With r2SCAN, we obtain for AgBa2TeO6 (#87) a total spin moment of 0.00 μB/formula unit.